First-principles data

crystal; symmetry; method; remark; result
monoclinic AuPuBr6; C2/m, No. 12; r²SCAN+rVV10; -; "energy above hull (E_hull) 55 meV/atom; cohesive energy per atom 3.05 eV/atom; density 6.09 g/cm3; DFT+SOC formation energy -1.002 eV/atom"
monoclinic KYCuBr6; C2, No. 5; r²SCAN+U+rVV10; -; "energy above hull (E_hull) 56 meV/atom; density 3.81 g/cm3"
monoclinic TlNpBr6; C2/m, No. 12; r²SCAN+rVV10; -; "energy above hull (E_hull) 61 meV/atom; cohesive energy per atom 3.24 eV/atom; density 5.40 g/cm3; DFT+SOC formation energy -1.203 eV/atom"
Li3LaPo3; R-3; r²SCAN+rVV10; -; "energy above hull (E_hull) 30 meV/atom; cohesive energy per atom 3.50 eV/atom; density 5.93 g/cm3; DFT+SOC formation energy -1.068 eV/atom"
K3Na2TcO6; C2/m; r2SCAN meta-GGA; -; "energy above hull (E_hull) 10 meV/atom; cohesive energy per atom 4.03 eV/atom; density 3.49 g/cm3"
orthorhombic Bi3AsS6; Cmc2_1, No. 36; r²SCAN+rVV10; -; "energy above hull (E_hull) 89 meV/atom; cohesive energy per atom 3.21 eV/atom; density 5.82 g/cm3; DFT+SOC formation energy -0.196 eV/atom"
monoclinic KBBr3; P2_1/c, No. 14; r²SCAN+rVV10; -; "energy above hull (E_hull) 20 meV/atom; cohesive energy per atom 3.45 eV/atom; density 3.52 g/cm3"
Ca3SbN; Pm-3m; r2SCAN meta-GGA; -; "energy above hull (E_hull) 0.0 meV/atom; cohesive energy per atom 4.02 eV/atom; density 3.73 g/cm3; DFT+SOC formation energy -1.298 eV/atom"
monoclinic KNaFe2Cl8; C2/m, No. 12; r²SCAN+U+rVV10; -; "energy above hull (E_hull) 25 meV/atom; density 2.23 g/cm3"
rhombohedral nickelic sulfate (Ni2(SO4)3); R-3, No. 148; r²SCAN+U; -; "energy above hull (E_hull) 79 meV/atom; density 3.23 g/cm3"
monoclinic C14H18O8; P2_1, No. 4; r²SCAN+rVV10; -; "energy above hull (E_hull) 204 meV/atom; cohesive energy per atom 4.77 eV/atom; density 1.46 g/cm3"
trigonal Cs3Ag2PdF9; P-3m1, No. 164; r2SCAN meta-GGA; -; "energy above hull (E_hull) 0.0 meV/atom; cohesive energy per atom 3.45 eV/atom; density 5.66 g/cm3"
LiCd2CrF8; Cmmm; r²SCAN+U; -; "energy above hull (E_hull) 48 meV/atom; density 4.61 g/cm3"
alpha-sodium vanadium oxyphosphate; -; r²SCAN+U; -; "energy above hull (E_hull) 0.0 meV/atom; density 3.49 g/cm3"
tetragonal CsCuF3; I4/mcm, No. 140; r2SCAN meta-GGA; -; "energy above hull (E_hull) 0.0 meV/atom; cohesive energy per atom 3.80 eV/atom; density 5.15 g/cm3"
trigonal LaRuSbO6; P312, No. 149; r2SCAN meta-GGA; -; "energy above hull (E_hull) 37 meV/atom; cohesive energy per atom 5.39 eV/atom; density 6.09 g/cm3; DFT+SOC formation energy -2.078 eV/atom"
rhombohedral Rb3AgS2; R-3c, No. 167; r²SCAN+rVV10; -; "energy above hull (E_hull) 0.0 meV/atom; cohesive energy per atom 3.00 eV/atom; density 3.39 g/cm3"
monoclinic RbKGeSeS2; C2/m, No. 12; r²SCAN+rVV10; -; "energy above hull (E_hull) 0.0 meV/atom; cohesive energy per atom 3.54 eV/atom; density 3.18 g/cm3"
KCr5O8; C2/m; r²SCAN+U; -; "energy above hull (E_hull) 20 meV/atom; density 4.58 g/cm3"
monoclinic Rb2Cu3F8; C2/m, No. 12; r²SCAN+U; -; "energy above hull (E_hull) 66 meV/atom; density 4.02 g/cm3"
Nb-1212 (Sr2GdCu2NbO8); I4/mcm, No. 140; r²SCAN+U; -; "energy above hull (E_hull) 5 meV/atom; density 6.49 g/cm3"
monoclinic HoErAc2O6; P2_1/c, No. 14; r2SCAN meta-GGA; 4f levels left out; "energy above hull (E_hull) 0.0 meV/atom; density 9.33 g/cm3"
PuBrF2; Cmcm; r²SCAN+U; -; "energy above hull (E_hull) 24 meV/atom; density 7.88 g/cm3"
triclinic C8H10N4O4; P-1, No. 2; r²SCAN+rVV10; -; "energy above hull (E_hull) 236 meV/atom; cohesive energy per atom 4.78 eV/atom; density 1.65 g/cm3"
trigonal NaHgScCl6; P-31c, No. 163; r²SCAN+rVV10; -; "energy above hull (E_hull) 20 meV/atom; cohesive energy per atom 3.41 eV/atom; density 3.54 g/cm3; DFT+SOC formation energy -1.853 eV/atom"
N2SeS2O2; C2/c; r²SCAN+rVV10; -; "energy above hull (E_hull) 361 meV/atom; cohesive energy per atom 3.56 eV/atom; density 2.77 g/cm3"
monoclinic TlAlCr2O8; C2/m, No. 12; r2SCAN meta-GGA; -; "energy above hull (E_hull) 0.0 meV/atom; cohesive energy per atom 5.00 eV/atom; density 4.29 g/cm3; DFT+SOC formation energy -2.030 eV/atom"
orthorhombic Li5TiCl8; Cmmm, No. 65; r²SCAN+U; -; "energy above hull (E_hull) 0.0 meV/atom; density 2.24 g/cm3"
triclinic Ba2UOsO8; P-1, No. 2; r2SCAN meta-GGA; -; "energy above hull (E_hull) 67 meV/atom; cohesive energy per atom 5.98 eV/atom; density 6.32 g/cm3; DFT+SOC formation energy -2.634 eV/atom"
trigonal CsYSnCl6; P312, No. 149; r²SCAN+rVV10; -; "energy above hull (E_hull) 62 meV/atom; cohesive energy per atom 3.95 eV/atom; density 2.82 g/cm3; DFT+SOC formation energy -2.117 eV/atom"
orthorhombic Ca2As; Cmcm, No. 63; r²SCAN+rVV10; -; "energy above hull (E_hull) 84 meV/atom; cohesive energy per atom 3.59 eV/atom; density 3.05 g/cm3"
trigonal CdRu2O6; P-31m, No. 162; r2SCAN meta-GGA; -; "energy above hull (E_hull) 5 meV/atom; cohesive energy per atom 4.55 eV/atom; density 6.26 g/cm3"